Calculated properties

Ba3Ru2IrO9 in R-3m by r²SCAN → bulk modulus K 114 GPa
Y4InC2Bi in P-6m2 by r²SCAN → bulk modulus K 79 GPa
Al<sub>6</sub>TiW in P4/mmm by r²SCAN → bulk modulus K 137 GPa
As<sub>2</sub>NiY<sub>2</sub> in P6<sub>3</sub>/mmc by r²SCAN → bulk modulus K 102 GPa
Ba<sub>2</sub>O<sub>21</sub>Sr<sub>5</sub>Ta<sub>4</sub>V<sub>2</sub> in R32 by r²SCAN → bulk modulus K 147 GPa
MgNd<sub>2</sub>O<sub>6</sub>Ru in P2<sub>1</sub>/c by r²SCAN → bulk modulus K 168 GPa
Sr2YRh9 in R-3m by r²SCAN → bulk modulus K 143 GPa
AuBaSi in P2<sub>1</sub>3 by r²SCAN → bulk modulus K 63 GPa